First-principles data

- Ag2PdAuCl6 [#1]: r²SCAN+rVV10 magnitude of the Au spin magnetic moment with spin-orbit coupling 0.37 Bohr magnetons
- Fr2HgPo2 [#12]: r²SCAN+rVV10 calculated Eg 1.19 eV
- monolayer Bi2Se3/Ir(111) interface: r²SCAN+rVV10 unrelaxed interfacial cleavage energy 1.181 J/m², interface distance d 2.363 Å, WF of the contact 5.632 eV, vacuum level shift on adding the 2D layer -0.767 eV
- MgSn2O5 [#63], V_{O}, frac. coords [0, 0.05, 0.12], Wyckoff symbol 8f: r²SCAN with HSE06 band edges (remark: further charges may be stable) charge-state transition level (2+/+) referenced to the VBM 2.39 eV, charge-state transition level (2+/+) under the CBM 1.21 eV, charge-state transition level (+/0) referenced to the VBM 2.57 eV, donor ionization energy (+/0) 1.04 eV
- Zn2Ge2As3P [C2]: r²SCAN aa component of the lattice thermal conductivity tensor at 300 K (BTE with r2SCAN force constants) 18.57 W m-1 K-1, phonon thermal conductivity along b at 300 K from r²SCAN Boltzmann transport calculations 19.67 W m-1 K-1, c-axis phonon thermal conductivity κph at T = 300 K (Boltzmann transport equation, r²SCAN meta-GGA) 18.89 W m-1 K-1, κ-weighted median phonon MFP (r2SCAN, BTE, 300 K) 220.3 nm, average lattice thermal conductivity κL at 300 K without isotope scattering (Boltzmann transport equation, r2SCAN) 19.89 W m-1 K-1, τ_4ph⁻¹/τ_tot⁻¹ for heat-carrying modes (r2SCAN-BTE, T = 300 K) 8.0 %
- CuPSe3 [C2/m]: HSE06 calculated min. direct gap 1.02 eV
- non-crystalline Si–N–O (36.4 at.% Si, 18.2 at.% N and 45.5 at.% O), Na_{i}, mean of the individual site values: HSE06 (remark: this method failed its lab check in oxides; a learned potential made the glass; HSE06 spreads holes too much in silica; the carrier often lies away from the defect) charge-state transition level (+/0) referenced to the VBM 4.13 eV, donor ionization energy (+/0) 1.32 eV
- InP/Hg0.25Cd0.75S0.9375Se0.0625, (110) orientation, at the in-plane lattice constant of InP: HSE06+SOC (remark: this method failed a lab check: barrier for electrons) ΔEc (Hg0.25Cd0.75S0.9375Se0.0625 relative to InP) -0.428 eV